According to rVV10, monoclinic HCoO2 (P21, No. 4) (remark: doubtful: it relaxed to a cell whose proportions differ from the given one's by over 8%) has a cell volume of 66.00 Å³ and a number of atoms in the cell of 8.

At the r2SCAN+rVV10 level, NbSbO4 (Pbcn) shows a cell volume of 329.8 Å³ and a number of formula units Z of 4.

At the HSE06 level, FrCsAu6Se4 (C2/m) shows a cell volume of 838.3 Å³, a number of formula units Z of 2 and a volume per atom of 34.93 Å³.

At the PET-OMat-S (machine-learned potential) level, orthorhombic La2PdAs (Cmcm, No. 63) shows a cell volume of 451.0 Å³, a number of formula units Z of 4 and a volume per atom of 28.18 Å³.

According to PET-MAD-S 1.6 (machine-learned potential), trigonal RbK2Br3 (P-3m1, No. 164) has a cell volume of 227.4 Å³ and a number of atoms in the cell of 6.

According to MACE-MPA-0 (machine-learned potential), tetragonal Al2B3N5 (I-4m2, No. 119) has a cell volume (Z = 2) of 153.1 Å³.

According to r²SCAN, orthorhombic YW3B4 (Pmm2, No. 25) has a cell volume (8 atoms) of 94.08 Å³.

According to r2SCAN+rVV10, trigonal SnH6S2Cl6 (P321, No. 150) has a cell volume (Z = 1) of 267.3 Å³.